Computed values

Q: What does PBE give for half-Heusler yttrium platinum bismuthide?
A: The unit cell volume (Z = 4) is 306.9 Å³.

Q: What does r2SCAN+rVV10 give for Ba2MnO4 (#139) (remark: not the ground state)?
A: The unit cell volume is 202.0 Å³ and the number of atoms in the cell is 14.

Task: estimate the r2SCAN+rVV10 result for PtIn2Se5 (R-3m).
Answer: unit cell volume (hexagonal axes) 562.8 Å³ and number of atoms in the cell 24

Q: What does LDA give for CaBrCl (Cmmm)?
A: The unit cell volume (12 atoms) is 342.8 Å³ and the volume per atom is 28.57 Å³.

Task: estimate the SevenNet-0 (machine-learned potential) result for Lu2ZrTaN4 (#10).
Answer: conventional cell volume (8 atoms) 97.59 Å³

Q: What does PBEsol give for BaNiPtP3 (#14)?
A: The unit cell volume is 500.6 Å³, the number of formula units Z is 4 and the volume per atom is 20.86 Å³.

Task: estimate the HSE06 result for TaVMo (#74).
Answer: cell volume 189.2 Å³, number of formula units Z 4 and volume per atom 15.76 Å³

Q: What does r²SCAN give for niobium nitride (NbN) (#187)?
A: The unit-cell volume (Z = 4) is 91.36 Å³ and the volume per atom is 11.42 Å³.

Q: What does r²SCAN give for rubidium niobate (RbNbO3) (#74)?
A: The conventional cell volume (Z = 4) is 670.4 Å³.

Task: estimate the SevenNet-0 (machine-learned potential) result for TaCrN2 (#174).
Answer: conventional cell volume 126.2 Å³, number of formula units Z 3 and volume per atom 10.52 Å³

Task: estimate the PBEsol result for Mn3CoRu5Bi3 (Imm2).
Answer: cell volume V 366.6 Å³ and number of atoms in the cell 24

Task: estimate the r²SCAN result for CaZrN2 (#74).
Answer: cell volume 419.6 Å³, number of formula units Z 8 and volume per atom 13.11 Å³

Q: What does r²SCAN give for CuAl2S3I (#8)?
A: The conventional cell volume is 312.9 Å³, the number of atoms in the cell is 14 and the volume per atom is 22.35 Å³.

Task: estimate the r2SCAN+rVV10 result for Ba3Pt2Te (#194).
Answer: volume of the unit cell (Z = 2) 424.2 Å³

Q: What does EAM (force field) give for MgAu3 (#59)?
A: The cell volume V is 143.4 Å³, the number of formula units Z is 2 and the volume per atom is 17.92 Å³.

Task: estimate the PBEsol result for Ni4Mn3Al (#229).
Answer: cell volume (Z = 2) 188.3 Å³